* ZnHgSn2As4 (space group I-4): HSE06 unit-cell volume 429.2 Å³, number of formula units Z 2
* Mn3Ge2 (space group R-3m): r²SCAN unit-cell volume (hexagonal axes, Z = 6) 444.7 Å³